Calculated properties

Within HISS+SOC, LaRh3Ga2 [P6/mmm, #191] is found to have a volume of the conventional unit cell of 103.7 Å³ and a number of formula units Z of 1.

Within r2SCAN, V4GeC2S [P-6m2, #187] is found to have a cell volume (8 atoms) of 91.76 Å³ and a volume per atom of 11.47 Å³.

ScAlN2 [P4/mmm, #123] was studied in r2SCAN, where its unit cell volume equals 40.03 Å³ and its number of atoms in the cell equals 4.

Within PET-OMat-S (machine-learned potential), ZrTi2C [Cmmm] is found to have a cell volume of 128.2 Å³ and a number of atoms in the cell of 8.

Within r2SCAN+rVV10, CsPu2Cl5 [Immm, #71] is found to have a unit cell volume of 462.6 Å³ and a number of atoms in the cell of 16.

Within PBE, Fe6SiP [P4/mmm] is found to have a unit cell volume (8 atoms) of 86.40 Å³ and a volume per atom of 10.80 Å³.

Within PBEsol, SrPd5 [P6/mmm, #191] is found to have a unit cell volume of 108.4 Å³ and a number of formula units Z of 1.

Within PBEsol, Ba(OH)Cl·2H2O [P4/nmm, #129] is found to have a cell volume V of 234.2 Å³ and a number of atoms in the cell of 20.